DFT results

[r2SCAN+rVV10 shifted to the HSE06 gap] C15H15N5O3Zn in P-1, No. 2: refractive index at long wavelengths = 1.75, electronic permittivity = 3.06, refractive index at 589 nm = 1.80, birefringence at long wavelengths = 0.331, birefringence at 589 nm = 0.397, Abbe number = 16
[r2SCAN] Dy3InC in Pm-3m, No. 221 (remark: metallic, and in good metals electrons carry most of the heat): bulk over shear modulus = 1.20, longitudinal sound speed = 4.54 km/s, transverse sound speed = 2.85 km/s, mean sound speed = 3.14 km/s, Debye temperature = 326 K, minimum lattice thermal conductivity = 0.69 W/(m K)
[PBEsol] CdAlSiN3 in P21, +1.5% biaxial strain in the (100) plane: energy relative to the unstrained cell = 5.753 meV/atom, mean in-plane stress, positive in tension = 5.386 GPa
[r2SCAN] Pa2AmO6 in P-3m1, No. 164: mean Bader basin volume (Pa) = 15.5 Å³, mean Bader basin volume (Am) = 17.3 Å³, mean Bader basin volume (O) = 12.4 Å³
[r2SCAN] HfZr2InC in P4/mmm, No. 123: mean Bader basin volume (Hf) = 16.8 Å³, mean Bader basin volume (Zr) = 16.0 Å³, mean Bader basin volume (In) = 30.3 Å³, mean Bader basin volume (C) = 14.8 Å³
[r2SCAN+rVV10] ZnGaAlTe4 in I-4, No. 82, (110) surface, outermost layer a half-occupied layer of GaTe2, subsurface Te: outer atoms move out from slab middle (Ga) = -0.46 Å
[r2SCAN+rVV10 with HSE06 band edges] sodium bromide (100) [Fm-3m] contacted by SrMg(100) [Pm-3m] (remark: this method failed a lab check: a barrier's change between two metals on one substrate): electron barrier = 0.431 eV, hole barrier = 4.91 eV
[r2SCAN] TaVB2 in Amm2: field gradient Vzz (Ta) = 6.23 ×10²¹ V/m², field gradient's asymmetry (Ta) = 0.34, quadrupole coupling size (Ta) = 477 MHz, highest NQR line (Ta) = 101 MHz, field gradient Vzz (V) = 1.51 ×10²¹ V/m², field gradient's asymmetry (V) = 0.88
[r2SCAN] Ti2W in I4/mmm: nearest neighbours (Ti–W) = 2.71 Å
[r2SCAN] YZn3 in Pnma, No. 62, (001) surface, outermost layer Y, subsurface Zn: work function = 3.2 eV
[r2SCAN+rVV10] Ag2GaAlSe4 in I-4, No. 82, (101) surface, outermost layer Se, subsurface Ga and, on the other side, outermost layer Ag, subsurface Se, Ag, Se and Al: mean surface energy = 0.49 J/m², mean tensile surface stress averaged over directions = 0.2 N/m
[r2SCAN] Y3NiSn3 in C2/m, No. 12: electrons per atom (filled shells, Y 4d) = 2.1, band centre from the Fermi level (filled shells, Y 4d) = -1.93 eV, electrons per atom (filled shells, Ni 3d) = 8.9, band centre from the Fermi level (filled shells, Ni 3d) = -1.70 eV, electrons per atom (filled shells, Sn 5s) = 1.3, band centre from the Fermi level (filled shells, Sn 5s) = -7.70 eV
[r2SCAN with HSE06's shift] amorphous Hf65Zr35 oxynitride with 39% N (remark: a learned potential made the glass): computed Tauc gap = 3.245 eV, refractive index at 633 nm = 2.451
[HSE06] Hg2CdZnS4 in I-42m, No. 121, point defect In_Cd: transition level above valence band (+1/0) = 1.37 eV, transition level below conduction band (+1/0) = 0.00 eV
[r2SCAN+rVV10 shifted to the HSE06 gap] GaAl2Te3 in C2/m, No. 12: refractive index at 589 nm (at 8° from c) = 3.11, refractive index at 589 nm (along b) = 3.14, refractive index at 589 nm (nearly perpendicular to the bc plane) = 3.20
[r2SCAN] Nd3P2Te in P-3m1: shear modulus = 48 GPa, Young's modulus = 119 GPa
[r2SCAN] ZrNi2In5 in C2/m, No. 12, point defect Fe_Ni, 1 in 8: density of states within about 0.4 eV of the Fermi level = 0.378 states/eV per atom, spin polarisation near the Fermi level = -11.60 %, net spin moment of the cell = 2.324 μB, largest spin moment on one atom = 2.372 μB
[PET-OMAD-S (machine-learned potential)] LaPdIn in P-6m2 (remark: doubtful: it relaxed to a cell whose proportions differ from the given one's by over 8%): elastic constant C11 = 104.6 GPa, elastic constant C12 = 113.1 GPa, elastic constant C13 = 49.69 GPa, elastic constant C33 = 58.07 GPa, elastic constant C44 = 21.13 GPa
[r2SCAN+U] LiVO2 in C2/m, temperature: 300: share of the heat-carrying phonons' scattering that is by four-phonon collisions at 300 K by the Boltzmann equation in r2SCAN+U = 10.4 %, free path beyond which half of the heat is carried at 300 K by the Boltzmann equation in r2SCAN+U = 10.7 nm
[r2SCAN+rVV10] CsSn6Te8 in P-3, No. 147: bulk modulus = 30 GPa
[r2SCAN] ZrMoB3 in Cmcm: permittivity at 633 nm (ε1) = -1.4, permittivity at 633 nm (ε2) = 26
[r2SCAN] LaCo2B6 in Immm, No. 71: bulk modulus = 229 GPa
[r2SCAN + spin-orbit coupling] tungsten trioxide (WO3) in Pnma, No. 62: valence spin splitting = 0.00 meV, valence spin splitting coefficient α = 0.00 eV Å, conduction spin splitting = 0.00 meV, conduction spin splitting coefficient α = 0.00 eV Å
[r2SCAN with HSE06 band edges] titanite-type CaGe2O5 in C2/c, Eu on Ca's site, in the growth that favours it most: formation energy with Fermi level in mid gap = -0.61 eV
[r2SCAN] CsCO2F in P21/m, No. 11: mean Bader charge (Cs) = 0.93 e, mean Bader charge (C) = 2.35 e, mean Bader charge (O) = -1.30 e, mean Bader charge (F) = -0.67 e
[r2SCAN] Ni3Pt3Sn2 in Pmmm, No. 47: net moment = 0.0 μB/atom
[r2SCAN+U] CoPtCrO6 in C2/c, No. 15: states at the Fermi level = 0.21 per eV per atom
[r2SCAN] Pd2CoSi in Pnma: net moment = 0.0 μB/atom
[r2SCAN+rVV10] CuAuTe4 in P2/c, No. 13: plasma frequency = 1.04 eV, rms Fermi velocity = 4.05 ×10⁵ m/s, resistivity times mean free path = 198 ×10⁻¹⁶ Ω m², lowest plasma frequency = 0.80 eV, highest plasma frequency = 1.17 eV, resistivity times mean free path along best axis = 165 ×10⁻¹⁶ Ω m²
[r2SCAN] Ca2LaAg3 in P4/mmm, No. 123: plasma frequency = 4.55 eV, rms Fermi velocity = 4.99 ×10⁵ m/s, resistivity times mean free path = 13.2 ×10⁻¹⁶ Ω m², lowest plasma frequency = 3.90 eV, highest plasma frequency = 4.84 eV, resistivity times mean free path along best axis = 12.0 ×10⁻¹⁶ Ω m²
[LDA] KAgC2 in P4/mmm, No. 123: volume = 22 Å³/atom
[r2SCAN+rVV10] lanthanum fluorosulfide (001) [P4/nmm] covered by lead titanate (100) [P4mm]: work of separation = 1.05 J/m², shortest distance across = 2.54 Å, interface dipole = -0.19 eV